| formula | symmetry | system | functional | remark | result |
|---|---|---|---|---|---|
| P6/mmm LaCu₂(0001)/R3̄c Al₂O₃(0001) | - | - | r2SCAN+rVV10 | this method failed a lab check: work of separation | work of interfacial separation 1.68 J m⁻² |
| In2Al4As5P | P3m1 | - | PET-MAD-S 1.6 (machine-learned potential) | - | elastic constant C44 28.87 GPa; Voigt-Reuss-Hill Poisson ratio ν_VRH 0.274; Vickers hardness (empirical model) 5.273 GPa; longitudinal wave velocity of the polycrystalline aggregate 5.142 km s⁻¹; vt (polycrystal) 2.870 km s⁻¹; Debye temperature from elastic constants 328.6 K |
| Ba3Pt2O9 | R-3c | at 600 K | DFT (r2SCAN) | - | median mean free path of heat-carrying phonons 6.9 nm; median heat-carrier speed 2.0 km s⁻¹; τ_median of heat-conducting phonons 3.5 ps |
| I4/mcm Ba₃SiO₅(001)/I4/mmm Ba₂HfS₄(001) stack | - | - | r2SCAN+rVV10 with HSE06 band edges | - | valence band discontinuity ΔEv (positive if higher in Ba₃SiO₅) 0.328 eV; conduction band discontinuity ΔEc (positive if higher in Ba₃SiO₅) 3.64 eV |
| R3̄m HgIn(011̄2)/Pm3̄m TmMg(100) | - | - | r2SCAN+rVV10 | - | work of interfacial separation 2.57 J m⁻²; minimum distance across the interface d_min 3.01 angstrom; ΔΦ (HgIn relative to TmMg) 0.88 eV |
| Sr10(PO4)6S | P-3 | electrons | r2SCAN+SOC | - | S at carrier concentration 1e+18 cm⁻³ and T = 900 K -634 μV K⁻¹; S at carrier concentration 1e+19 cm⁻³ and T = 900 K -436 μV K⁻¹; S at carrier concentration 1e+20 cm⁻³ and T = 900 K -243 μV K⁻¹; S at carrier concentration 1e+21 cm⁻³ and T = 900 K -68 μV K⁻¹ |
| Sc₂ZnAl₂ | P4/mbm | - | DFT (r2SCAN) | - | interband part of Im ε(ω) at a photon energy of 3 eV 9.1; interband part of Im ε(ω) at a photon energy of 5 eV 11 |
| K₂Na₄Be₂O₅ | P4₂/mnm | K antisite on the Na site, Wyckoff 4d, x = 0, y = 0.5, z = 0.25, most favourable chemical potentials for this defect | r2SCAN with HSE06 band edges | - | formation energy with the Fermi level at midgap 0.26 eV |
| MgZn2Se3 | Imm2 | - | ensemble Monte Carlo (on r2SCAN's valleys corrected by HSE06) | - | average electron velocity over the first 50 nm at 100 kV/cm 2.91 10⁷ cm/s; electron drift velocity at 100 kV/cm 1.20 10⁷ cm/s |
| AlGa4As5 | R3m | - | DFT-PBEsol | without LO-TO splitting | maximum zone-center phonon frequency (no LO-TO splitting) 368 cm-1 |
| MgCr₂Te₄ | Fd3̄m | - | r2SCAN+rVV10 | - | Mg-projected mean phonon frequency 232 cm-1; Cr-projected mean phonon frequency 206 cm-1; Te-projected mean phonon frequency 110 cm-1 |
| amorphous Ge42Sb24Se23Te11 | - | - | r2SCAN+rVV10 | a learned potential made the glass; this method failed its lab check; its conductivities tend to be low | Allen-Feldman thermal conductivity at 300 K 0.174 W/(m·K); thermal diffusivity at 300 K 0.125 mm²/s |
| CsCrN₂ | Fd3̄m | - | hybrid DFT (HSE06) | - | theoretical spin-resolved band gap (one channel) 3.04 eV |
| Mn₂O(BO₃) | P2₁/c | - | r2SCAN+U | - | hole effective mass at 17 degrees from the crystallographic a direction 3.8 m_e; hole effective mass at 17° from the normal to the ab plane 7.8 m_e |
| KFe₂S₃ | Cmcm | - | DFT (r2SCAN) | - | root-mean-square displacement of K along one axis at 0 K 0.078 angstrom; root-mean-square displacement of Fe along one axis at 0 K 0.048 angstrom; root-mean-square displacement of S along one axis at 0 K 0.060 angstrom |
| LaFeGa | C2/m | - | DFT (r2SCAN) | - | slope of ln(magnetic moment) vs. ln(volume) 0.99; bulk modulus B 52.9 GPa |
| In₄Al₃P₄As₃ | R3m | - | DFT (r2SCAN) | - | average volume per atom 24 A^3/atom |
| RaAmF₅ | C2/c | - | r2SCAN shifted to the HSE06 gap | - | refractive index (589 nm, 33° from c) 1.57; RI at 589 nm (along b) 1.58; n (λ = 589 nm, E at 36° to a) 1.58 |
| ThSn₂ | Cmcm | - | DFT (r2SCAN) | - | reflectance (λ = 450 nm) 49 %; reflectance (λ = 550 nm) 52 %; reflectance (λ = 633 nm) 55 %; reflectance (λ = 650 nm) 55 % |
| Fm-3m ScAs(100) on I4/mmm Sr2TiO4(001) | - | - | r2SCAN+rVV10 with HSE06 band edges | this method failed a lab check: a barrier's change between two metals on one substrate | φBn 0.184 eV; φBp 3.35 eV |
| In₂TiO₅ | Pnma | Mg atom occupying an In lattice site, 4c site at fractional coordinates (0.17, 0.25, 0.74), growth optimized for forming this defect | r2SCAN with HSE06 band edges | - | formation energy (charge -1, Fermi level at VBM) 2.99 eV |
| YScO₃ | Ibca | P interstitial | r2SCAN, against HSE06's band edges | - | donor ionization energy ΔED from the conduction band edge 1.91 eV; acceptor ionisation energy (EA − EV) 3.70 eV; deepest defect transition level, from the nearer of the VBM and CBM 2.57 eV |
| YNiBN | P4/nmm | - | DFT (r2SCAN) | - | CIE L* 65; color coordinate a* -7; CIE 1976 b* coordinate 2; CIELAB chroma C* 7 |
| K₄Pu₃SbTe₈ | R3̄m | - | r2SCAN+rVV10 | - | electric field gradient Vzz at Sb -4.08 ×10²¹ V/m²; antimony electric field gradient (EFG) asymmetry parameter 0.00; Sb quadrupolar coupling magnitude 53.5 MHz; highest zero-field quadrupole resonance frequency of the Sb nuclei 16.1 MHz |